Computed values

[HSE06] Ba2Cu2FeF11 [#145]: sizes of the largest moments within atomic spheres (Fe) = 4.08 μB, sizes of the largest moments within atomic spheres (Cu) = 0.82 μB, sizes of the largest moments within atomic spheres (F) = 0.11 μB
[HSE06] Rb2BiCo3F12 [C2/m]: sizes of the largest moments within atomic spheres (Co) = 3.18 μB
[HSE06] Fr2LiMnO4 [#36]: sizes of the largest moments within atomic spheres (Mn) = 1.57 μB
[HSE06] KGe2V3O9 [#194]: sizes of the largest moments within atomic spheres (V) = 1.50 μB
[HSE06] Sr2TiMoO6 [C2/m]: sizes of the largest moments within atomic spheres (Mo) = 0.99 μB
[HSE06] Ca2AgCoF8 [#65]: sizes of the largest moments within atomic spheres (Co) = 3.06 μB, sizes of the largest moments within atomic spheres (Ag) = 0.25 μB
[HSE06] KPb2MoF8 [#10]: sizes of the largest moments within atomic spheres (Mo) = 1.76 μB
[HSE06] C8H2Cu2O6 [#148]: sizes of the largest moments within atomic spheres (Cu) = 0.72 μB
[HSE06] Mg3VO4 [P2/c]: sizes of the largest moments within atomic spheres (V) = 2.20 μB
[HSE06] CuMnSbO6 [#102]: sizes of the largest moments within atomic spheres (Mn) = 2.62 μB, sizes of the largest moments within atomic spheres (Cu) = 1.14 μB, sizes of the largest moments within atomic spheres (O) = 0.12 μB
[HSE06] Na2CeNpCl8 [#2]: sizes of the largest moments within atomic spheres (Np) = 3.68 μB, sizes of the largest moments within atomic spheres (Ce) = 0.98 μB
[HSE06] Ba7CaIr2O12 [R32]: sizes of the largest moments within atomic spheres (Ir) = 0.52 μB
[HSE06] Sr4PtI4 [#12]: sizes of the largest moments within atomic spheres (Sr) = 0.10 μB
[HSE06] Rb5N2I4 [P2/m]: sizes of the largest moments within atomic spheres (N) = 0.15 μB
[HSE06] RbMnVI6 [C2]: sizes of the largest moments within atomic spheres (Mn) = 4.61 μB, sizes of the largest moments within atomic spheres (V) = 1.99 μB
[HSE06] Li8MnO6 [#148]: sizes of the largest moments within atomic spheres (Mn) = 2.72 μB